With r2SCAN meta-GGA, we obtain for Ba2BiSbO6 (Pn-3, #201) a convex hull distance ΔE_hull of 6 meV/atom, a cohesive energy of the solid of 4.83 eV atom⁻¹, a mass per unit volume of 7.39 g/cc and an energy of formation including the spin-orbit interaction of -2.173 eV atom⁻¹.
Calculations on a calcium-on-zinc antisite defect in scheelite-type CaZnF4 with r2SCAN with HSE06 band edges yield a PL FWHM (300 K, electron capture, initial charge +1) of 1.04 eV.
With r2SCAN meta-GGA, we obtain for CoPd2Al3 (P4/mmm, #123) an imaginary part of the dielectric constant due to interband transitions at 3 eV of 9.6 and an imaginary part of the dielectric constant due to interband transitions at 5 eV of 6.6.
Calculations on chlorine on the oxygen site in Mg2(BO3)F (Pnma, #62) (Wyckoff site 4c, atomic coordinates 0.03, 0.25, 0.86) with HSE06 hybrid DFT yield a charge-state transition level (+/-) referenced to the VBM of 4.76 eV and a charge-state transition level (+/-) under the CBM of 1.78 eV.
With r2SCAN meta-GGA, we obtain for K2CO3 (P21/c) a u_rms(K) along a at 298 K of 0.128 Å, a u_rms(K) along b at 298 K of 0.137 Å, an rms displacement of K along c at 298 K of 0.159 Å, a u_rms(C) along a at 298 K of 0.104 Å, a u_rms(C) along b at 298 K of 0.112 Å and an rms displacement of C along c at 298 K of 0.123 Å.
With HSE06 hybrid DFT, we obtain for BaSrSbI(11-20) surface (R3m, #160) (film thickness 9.8 Å) a calculated minimum direct energy gap of 1.663 eV.
Calculations on Ca4MgAl2Si3O14 (P1, #1) with HSE06 hybrid DFT yield a calculated VBM–CBM gap of 6.03 eV.
Calculations on Bi3AsS6 (P2_1/m, #11) with HSE06 with spin–orbit coupling yield a S (undoped, highest-σ direction, 600 K) of -639 μV/K, a S (undoped, highest-σ direction, 900 K) of -431 μV/K, a Seebeck coefficient α without doping (second most conductive axis, T = 600 K) of -338 μV/K and a Seebeck coefficient α without doping (second most conductive axis, T = 900 K) of -220 μV/K.
With PET-OMat-S (machine-learned potential), we obtain for Ta2GaB (P6_3/mmc, #194) a volume per atom of 15.2 Å³/atom.
Calculations on NaLi2N9 (C2/m, #12) with r2SCAN+D3(BJ) yield a volume per atom of 11.5 Å³/atom.
Calculations on K2CaUTe4 (P2/m, #10) with r2SCAN+rVV10 yield a convex hull distance ΔE_hull of 0.0 meV/atom, a cohesive energy of the solid of 3.91 eV atom⁻¹, a mass per unit volume of 4.99 g/cc and an energy of formation including the spin-orbit interaction of -1.401 eV atom⁻¹.
With r2SCAN meta-GGA, we obtain for U3MnSb5 (P6_3/mcm, #193) an ω_p of 2.75 eV, a v_F,rms of 3.94 ×10⁵ m/s, an electrical resistivity times electron MFP of 36.9 ×10⁻¹⁶ Ω m², a minimum plasma frequency of 1.83 eV, a largest principal plasma frequency of 4.00 eV and a resistivity–mean free path product along the best axis of 20.5 ×10⁻¹⁶ Ω m².